DFT (PBEsol) gives WO2 (space group C2/c) a computed band-gap energy of 0.00 eV.

r2SCAN meta-GGA predicts that Ni2FeSn (space group Fm-3m) has a computed band-gap energy of 0.00 eV.

HSE06 hybrid DFT predicts that In4GaAs5 (space group R3m) has a computed band-gap energy of 0.29 eV. As measured, Ga0.2In0.8As (alloy, F-43m) has a band gap of 0.51 eV (film, 300 K, direct; epitaxial single crystal on (100) GaAs, n = 1e17-1e18 cm-3, electroreflectance).

HSE06 hybrid DFT predicts that Li2HgSiTe4 (space group I-42m) has a computed band-gap energy of 1.57 eV.

r2SCAN meta-GGA predicts that CaCO3-IIIb (space group P-1) has a computed band-gap energy of 5.56 eV.

HSE06 hybrid DFT predicts that Pb6TeSe3Br4 (space group P1) has a computed band-gap energy of 1.69 eV.

GW (G0W0 from r2SCAN) predicts that Sr3GeO (space group Imma) has a computed band-gap energy of 0.84 eV.

HSE06 hybrid DFT gives AgC12N2H8Cl (space group C2) a computed band-gap energy of 2.59 eV.

HSE06 hybrid DFT predicts that Rb4Mo5O15(SeO3)2·2H2O (space group C2) has a computed band-gap energy of 4.12 eV.

HSE06 hybrid DFT predicts that CrMnGa (space group I4mm) has a computed band-gap energy of 0.00 eV.

HSE06 hybrid DFT gives Y4Sb3P (space group Cmmm) a computed band-gap energy of 0.00 eV.

RS-DDH predicts that Au2ZnSiS4 (space group I-42m) has a computed band-gap energy of 1.30 eV.

HSE06 hybrid DFT gives C16H14N2O (space group P-1) a computed band-gap energy of 3.94 eV.

HSE06 hybrid DFT predicts that Pd3In2Bi2 (space group R-3m) has a computed band-gap energy of 0.00 eV.

HSE03 predicts that YbHgSn (space group P63mc) has a computed band-gap energy of 0.00 eV.

r2SCAN meta-GGA predicts that ThNi2Al (space group Pmma) has a computed band-gap energy of 0.00 eV.

DFT-LDA gives Hg2PCl2 (space group C2/m) a computed band-gap energy of 1.51 eV.

r2SCAN meta-GGA gives Ag2Au3Zn2 (space group C2/m) a computed band-gap energy of 0.00 eV.

HSE06 hybrid DFT predicts that KCd4V3O12 (space group Cc) has a computed band-gap energy of 3.97 eV.

r2SCAN meta-GGA predicts that Pd3Ag2Cu2 (space group C2/m) has a computed band-gap energy of 0.00 eV.

HSE06 hybrid DFT gives InGaAsP (space group P1) a computed band-gap energy of 1.36 eV.

HSE06 hybrid DFT gives ZnHg2S3 (space group Cc) a computed band-gap energy of 1.19 eV.

r2SCAN meta-GGA gives Mn8Co10NiPd (space group I4/mmm) (+2.4% (001) biaxial strain) a computed band-gap energy of 0.00 eV.

PBEsol+SOC gives Lu2In2S (space group R-3m) a computed band-gap energy of 0.00 eV.

HSE06 hybrid DFT predicts that Bi3InTe6 (space group Cmc21) has a computed band-gap energy of 0.71 eV.

HSE06 hybrid DFT predicts that Zn2HfO4 (space group Fd-3m) has a computed band-gap energy of 4.41 eV.

HSE06 hybrid DFT predicts that ZnPb4Te2Se3 (space group Cm) has a computed band-gap energy of 0.99 eV.

MS-PBEl predicts that TiNb7 (space group P4/mmm) has a computed band-gap energy of 0.00 eV. Experimentally, Nb0.875Ti0.125 (alloy, Im-3m) has a band gap of 0 eV (a metal, no gap).

HSE06 hybrid DFT gives Fr2NaAmI6 (space group Fm-3m) a computed band-gap energy of 1.70 eV.

r2SCAN+D3(BJ) gives a sheet of gray As (space group R-3m) (2 layers) a computed band-gap energy of 1.18 eV. Experiment gives bulk As (amorphous) a band gap of 1.18 eV (300 K).

HSE06+D3 predicts that PoSe2 (space group P-3m1) has a computed band-gap energy of 0.60 eV.

SG4 gives HfSn5Se12 (space group C2) (remark: doubtful: it relaxed to a cell whose proportions differ from the given one's by over 8%) a computed band-gap energy of 1.23 eV.